PET-OMat-S (machine-learned potential) predicts that hexagonal Cr2ZnN (P63/mmc) (remark: doubtful: it relaxed to a cell whose proportions differ from the given one's by over 8%) has an elastic stiffness constant C44 of 86.77 GPa, a polycrystalline Poisson's ratio ν (Hill average) of 0.252, a speed of sound (longitudinal, polycrystalline) of 5.843 km/s, a transverse sound velocity vt of the polycrystalline aggregate of 3.363 km/s and an elastic Debye temperature θD of 496.9 K.
PET-OMat-S (machine-learned potential) gives the (001) surface of Rh2MoO6 (P42/mnm) (9.0 Å film) a surface energy per unit area of 1.51 J/m².
r2SCAN+U gives monoclinic Ba4Mo3O10 (C2/m) an elastic stiffness C11 of 266 GPa, an elastic stiffness C12 of 81.2 GPa, an elastic stiffness C13 of 109 GPa, an elastic stiffness C22 of 239 GPa, an elastic stiffness C23 of 83.8 GPa and an elastic stiffness C33 of 270 GPa.
When Nd2Zr2O7 (Fd-3m) is measured, a = 10.678 Å (pyrochlore). SCAN gives Nd2Zr2O7 (Fd-3m) a cell length a of 10.690 Å.
DFT-r2SCAN gives hexagonal Ti6AlBi2 (P-62m) a dip position in the reflection spectrum of 400 nm and a minimum reflectance of the dip of 42 %.
DFT-HSE06 gives Cl_O in tetragonal Sc2WO6 (P42/mnm) (site 4f at 0.29 0.29 0) (remark: further charges may be stable) a (1+/0) charge transition level above the VBM of 3.34 eV and a (1+/0) charge transition level below the CBM of 0.59 eV.
r2SCAN+rVV10 predicts that orthorhombic La3C2Br3 (C2221) has an interband contribution to ε2 at 0.5 eV of 4.5, an interband contribution to ε2 at 0.75 eV of 5.9, an interband contribution to ε2 at 1 eV of 8.6, an interband contribution to ε2 at 1.25 eV of 8.7, an interband contribution to ε2 at 1.5 eV of 7.5 and an interband contribution to ε2 at 2 eV of 8.0.
r2SCAN with HSE06 band edges gives F on S's site in SrLuCuS3 (Cmcm) (site 8f at 0 0.37 0.56, in the growth that favours it most) a ΔHf (EF = E_VBM + Eg/2) of 1.41 eV.
DFT-PBEsol predicts that rhombohedral LuRhF6 (R-3) has an average high-frequency dielectric constant of 2.779 and a direction-averaged n(0) of 1.667.
DFT-PBEsol gives Ta2MoSi2C5 (P3m1) (P3m1 order with 43% unlike pairs) a volume of 12.2 Å^3/atom.
DFT-r2SCAN gives CuPdSe2 (Pmna) a bare plasma frequency ωpl of 3.04 eV, an RMS Fermi velocity of 5.07 ×10⁵ m/s, a λ × ρ0 of 28.6 ×10⁻¹⁶ Ω m², a plasma frequency along the direction where it is lowest of 2.26 eV, a highest plasma frequency ωp in any direction of 3.73 eV and a ρ × λ (best axis) of 19.2 ×10⁻¹⁶ Ω m².
DFT-r2SCAN gives rhombohedral HfZr3SnO10 (R3m) an electron effective mass m* of 2.17 m_e.
r2SCAN+rVV10 gives a (001)-oriented surface of triclinic C26H24MnN6O2S2 (P-1) (terminated by a half-occupied layer of Mn, with H, CN, N, C, C2H and HN beneath, from the bulk band edges) a surface IP of 5.24 eV.
DFT-r2SCAN predicts that monoclinic Ni2Al5 (C2/c) has a modulus of rigidity of 57.2 GPa, an E-modulus of 148 GPa, a Poisson's ratio of 0.29, a ρ of 4.23 g/cm³, a modulus of hydrostatic compression of 118 GPa and an AU of 0.66.
DFT-r2SCAN predicts that orthorhombic HfNbSb (Pnma) has an interband contribution to ε2 at 0.5 eV of 64, an interband contribution to ε2 at 0.75 eV of 39, an interband contribution to ε2 at 1 eV of 30, an interband contribution to ε2 at 1.25 eV of 25, an interband contribution to ε2 at 1.5 eV of 24 and an interband contribution to ε2 at 2 eV of 22.
r2SCAN+SOC predicts that a (001)-oriented surface of tetragonal NbW (P4/nmm) (19.4 Å film) has a WF of 3.89 eV.
DFT-r2SCAN predicts that hexagonal LaCuAs (P-6m2) has an E_form of -1.06 eV per atom.
r2SCAN+rVV10 with HSE06 band edges gives Sn on Bi's site in Bi(HSeO3)(SeO3) (Cc) a zero-phonon energy for electron capture at a centre of charge 0 of 2.66 eV, a reorganization energy for electron capture by the q = 0 defect of 1.26 eV, a mean phonon energy Eph for capture of an electron by the 0 charge state of 57 meV, a lower limit of the Huang-Rhys parameter for electron capture at q = 0 of 22.2, a classical electron capture barrier for charge state 0 of 0.39 eV and a peak photon energy emitted if electron capture by the 0 charge state is radiative of 1.40 eV.
DFT-HSE06 gives Sb_La in amorphous La–O (40 at.% La and 60 at.% O) (mean over sites) (remark: this method missed its lab check; a learned potential made the glass) a vertical charge transition level above the VBM, charge +1 to +2 of 1.03 eV, an E_CBM − ε_vert(+1→+2) of 3.72 eV, a vertical charge transition level above the VBM, charge +1 to 0 of 3.43 eV, an E_CBM − ε_vert(+1→0) of 1.32 eV, a vertical charge transition level above the VBM, charge 0 to +1 of 0.13 eV and an E_CBM − ε_vert(0→+1) of 4.62 eV.
DFT-r2SCAN gives monoclinic Ca2Mg3Ir2Ga (Cm) an elastic stiffness C11 of 73.0 GPa, an elastic stiffness C12 of 36.3 GPa, an elastic stiffness C13 of 33.1 GPa, an elastic stiffness C22 of 110 GPa, an elastic stiffness C23 of 54.8 GPa and an elastic stiffness C33 of 88.2 GPa.
r2SCAN with HSE06 band edges predicts that an AlOs/a-Al2O3 stack (remark: a learned potential made the glass; doubtful) has a p-SBH of 4.39 eV.
r2SCAN+rVV10 gives ScSi(010) [Cmcm] on HgCdTe2(100) [P-4m2] [zincblende (110)] (remark: this method failed a lab check: work of separation) an interfacial work of separation of 1.20 J/m².
TASK gives tetragonal Ba4SnS5 (I4/m) a strong-absorption onset (α = 10 μm⁻¹) of 2.344 eV, a 589 nm refractive index of 2.548, a 193 nm refractive index of 1.651 and an extinction coefficient k at 193 nm of 0.672.
DFT-r2SCAN gives monoclinic BaCa4Te5 (C2/m) (-4.5% biaxial strain in the (001) plane) a frequency of the lowest Γ-point optical mode (negative values denote imaginary frequencies) of 58.95 cm⁻¹.